formula  symmetry  theory  absolute c-axis piezoelectric strain coefficient d33 [pC/N]
InGaTeO6  P321  r2SCAN, for one domain at 0 K  0.0
MgAl3GeN5  Pmn2_1  r2SCAN, for one domain at 0 K  5.1